First-principles data

crystal & symmetry & system & functional & remark & result \\
\hline
CoCu5 & P4/mmm & +1.5% uniaxial strain along [001] & PBEsol & - & cell volume per atom 11.2 Å^3/atom \\
Bi10Mo3O24 (bismuth molybdenum oxide) & C2 & - & GW (G0W0@r2SCAN) & - & theoretical direct band gap 4.26 eV; renormalisation factor Z at the valence-band maximum 0.76; quasiparticle residue at the bottom of the conduction band 0.79; theoretical band gap in the presence of spin-orbit coupling 4.13 eV; theoretical smallest direct gap including spin–orbit coupling (SOC) 4.14 eV \\
KMo3S3 (potassium molybdenum sulfide) & P6_3/m & electrons & r2SCAN+SOC & The undoped crystal's own electrons and holes change the coefficient by 10 μV/K or more up to 10²⁰ per cm³ at 300 K, up to 10²⁰ at 600 K and up to 10²⁰ at 900 K, and the second set's often at heavier doping and lower temperature too. Those values hang on the overlap, and on giving electrons and holes the same relaxation time. r2SCAN can close a real gap. HSE06 gives these bands no gap & thermopower S with 1e+18 carriers/cm³ at 900 K -3 μV/K; thermopower S with 1e+19 carriers/cm³ at 900 K -3 μV/K; thermopower S with 1e+20 carriers/cm³ at 900 K -2 μV/K; thermopower S with 1e+21 carriers/cm³ at 900 K -16 μV/K \\
Ta2W2O11 (tantalum tungsten oxide) & C2 & - & r2SCAN & - & Bader volume averaged over Ta sites 10.9 Å³; Bader volume averaged over W sites 8.8 Å³; Bader volume averaged over O sites 16.0 Å³ \\
Na4SmTm3Te8 (sodium samarium thulium telluride) & R-3m & - & r2SCAN+rVV10 shifted to the HSE06 gap & - & refractive index in the long-wavelength limit 2.62; ε_inf 6.87; n(589 nm) 2.95; Δn (long-wavelength limit) 0.176; birefringence at 589 nm 0.321; photon energy at which the direct absorption coefficient reaches 1 μm⁻¹ 2.84 eV \\
β-NaFeO2-type CdGeN2 & - & - & r2SCAN & - & Cd a-axis RMS displacement at 298 K 0.081 Å; rms displacement of Cd along the b axis at 298 K 0.076 Å; square root of the c-axis mean-square displacement (MSD) of Cd at 298 K 0.079 Å; Ge a-axis RMS displacement at 298 K 0.059 Å; rms displacement of Ge along the b axis at 298 K 0.058 Å; square root of the c-axis mean-square displacement (MSD) of Ge at 298 K 0.058 Å \\
ScMnAu4 & P4/mmm & - & r2SCAN & - & maximum sphere-projected spin moment 4.21 Bohr magnetons \\
TlCl2 & I41/a & - & r2SCAN+rVV10 & - & bulk modulus B 20 GPa \\
ZnCr2SnO6 (zinc chromium tin oxide) & R3 & - & r2SCAN+U and HSE06 & - & frequency of the strongest IR mode 496 cm⁻¹; IR intensity of the most intense mode 2583 km/mol; total integrated IR intensity 7574 km/mol; maximum polar-mode LO frequency ω_LO 714 cm⁻¹ \\
C4H6N2O3 & P2_12_12_1 & - & r2SCAN+rVV10 shifted to the HSE06 gap & - & a-axis refractive index at 589 nm 1.55; refractive index for 589 nm light polarised parallel to the b-axis 1.65; n_c(589 nm) 1.79 \\
La2ZnSnSe5 (lanthanum zinc tin selenide) & Cmc2_1 & - & r2SCAN+rVV10 & - & energy above the convex hull 58 meV per atom; energy of cohesion 4.55 eV per atom; mass per unit volume 6.16 g/cm^3; spin-orbit-corrected formation energy per atom -1.538 eV per atom \\
LaZnSn & P63/mmc & - & r2SCAN & - & bulk resistivity at room temperature 58.0 uOhm cm \\
β-Ge3N4 & - & - & M06-SX & - & theoretical minimum direct band gap 4.315 eV \\
intermetallic HfAg2 & P6/mmm & - & r2SCAN & - & bulk resistivity at room temperature 20.2 uOhm cm \\
Ag2ClF2 & Fddd & - & HSE06 & - & theoretical band gap E_g 0.00 eV \\
RbK2LaCl6 (rubidium potassium lanthanum chloride) & R3 & +4.5% uniaxial strain along [0001] & r2SCAN & - & cell volume per atom 36.7 Å^3/atom \\